DFT results

* LaErAg2Si2 (P-3m1): PET-OMat-S (machine-learned potential) unit cell volume 131.3 Å³, number of atoms in the cell 6, volume per atom 21.89 Å³
* Bi2Sb2Se3STe2 (Pm): LDA unit cell volume (10 atoms) 277.6 Å³
* CsSmGeS4 (P212121): r²SCAN+rVV10 unit cell volume 775.0 Å³, number of atoms in the cell 28, volume per atom 27.68 Å³
* ZrCuGe (P4/nmm): MACE-MPA-0 (machine-learned potential) unit cell volume (Z = 2) 99.37 Å³
* V2NiCu (P4/mmm): r2SCAN unit cell volume 47.72 Å³, number of atoms in the cell 4
* CdBeSe2 (Pna2_1): r2SCAN unit cell volume 355.7 Å³, number of formula units Z 4
* ZrTi7S8 (P-6m2): PET-MAD-S 1.6 (machine-learned potential) unit cell volume (16 atoms) 245.4 Å³, volume per atom 15.34 Å³
* tetradymite-type Sb2Te2Se: B3LYP (remark: it relaxed far from the starting structure) unit cell volume (hexagonal axes, Z = 3) 759.8 Å³, volume per atom 50.65 Å³